Computed values

## SrPd2Ge (Pnma)
r2SCAN meta-GGA results
wavelength of the reflectance dip: 690 nm
reflectance at the dip: 44 %

## TiGa2 (I41/amd)
r2SCAN meta-GGA results
mean atomic volume: 15.4 Å3/atom

## RhAu2Zn6 (C2/m)
r2SCAN meta-GGA results
principal EFG component Vzz at the Rh site: -3.68 ×10²¹ V/m²
rhodium electric field gradient (EFG) asymmetry parameter: 0.14

## Mg2C3 (Pnnm)
r2SCAN meta-GGA results
elastic shear modulus: 49 GPa
Young modulus: 127 GPa

## Ta2MnFe (Fm-3m)
r2SCAN meta-GGA results
magnetization M: 0.00 μ_B/atom

## LaInPo2 (Amm2)
r²SCAN+rVV10 results
me* (DOS): 1.1 mₑ
300 K effective density of conduction-band states NC: 2.8e+19 cm⁻³
spacing of the two lowest CBs: 0.40 eV
effective mass of holes: 0.20 mₑ
m*_DOS,h: 0.47 mₑ
effective density of states in the valence band at 300 K: 8.1e+18 cm⁻³

## amorphous silicon scandium oxynitride (Si0.74Sc0.26O1.203N0.445)
a learned potential results
ρ_mass: 2.802 g/cm³
number density (ρN): 77.111 atoms/nm³
average cation coordination: 4.385

## Ag3Ti3S8 (R-3m)
r2SCAN meta-GGA results
Drude plasma frequency: 1.75 eV
Fermi velocity vF (rms): 2.70 ×10⁵ m/s
interconnect figure of merit ρλ: 46.3 ×10⁻¹⁶ Ω m²
ωp,min: 1.48 eV
largest intraband plasma frequency: 2.18 eV
electrical resistivity times electron mean free path (ρ·λ) for transport along the best axis: 32.2 ×10⁻¹⁶ Ω m²

## ZnO (R3m)
r2SCAN meta-GGA results
average on-site force constant of Zn: 177 N/m
average on-site force constant of O: 205 N/m

## ordered Ba0.75Ca0.25S (Cmmm)
r²SCAN+rVV10 results
b-axis hole effective mass: 0.76 mₑ
hole eff. mass (a direction): 0.89 mₑ
mh* (∥ c): 0.92 mₑ

## Pd2Al (Fm-3m), spin-orbit: if heavy
r2SCAN meta-GGA results
electrical resistivity of a square nanowire 8 nm wide at 300 K (r2SCAN, with any SOC correction): 24.7 uOhm cm

## NaAg3Br3I (P4/mmm)
HSE06 hybrid DFT results
computed band gap: 1.81 eV